DFT results

crystal & space group & system & functional & result \\
\hline
N6S5 & C2/c & interstitial Li & r²SCAN+rVV10, against HSE06's band edges & donor energy level below the bottom of the conduction band 0.99 eV; min(E_T − E_V, E_C − E_T) for the deepest defect level 0.99 eV \\
Ca6Si2O & P21/c, No. 14 & interstitial beryllium atom & r²SCAN, against HSE06's band edges & donor energy level below the bottom of the conduction band 0.31 eV; E_A − E_V 0.50 eV; min(E_T − E_V, E_C − E_T) for the deepest defect level 0.31 eV \\
Ag2CuPO4 & P1 & Ni on Cu's site & r²SCAN, against HSE06's band edges & donor energy level below the bottom of the conduction band 0.30 eV; min(E_T − E_V, E_C − E_T) for the deepest defect level 0.30 eV; classical capture barrier 0.21 eV; photon energy at the acceptor emission maximum 0.71 eV \\
4H-tin(IV) sulfide & - & iron on the tin site & r²SCAN+rVV10, against HSE06's band edges & donor energy level below the bottom of the conduction band 1.59 eV; E_A − E_V 1.38 eV; min(E_T − E_V, E_C − E_T) for the deepest defect level 0.77 eV; defect emission peak energy 1.14 eV; classical capture barrier 1.31 eV \\